Co3 Hf2 Si4 (space group P-3m1, No. 164) was studied in PET-OMat-S (machine-learned potential), where its volume per atom equals 15.2 Å³ per atom.